DFT (r2SCAN) gives Cl₂PZr₂ in R3̄m a mean plasma frequency within the layers in r2SCAN of 5.35 eV.